{"compound": "La2Rh3IrP4 (lanthanum rhodium iridium phosphide)", "space_group": "P-4m2", "method": "r²SCAN", "cell volume [Å³]": 169.2, "number of atoms in the cell": 10}